{"compound": "YPt3 (111) (Pm-3m)/Au (111) (Fm-3m) interface", "method": "r2SCAN+rVV10", "work of separation [J/m²]": 3.05, "shortest distance across [Å]": 2.87, "contact potential [eV]": -0.758}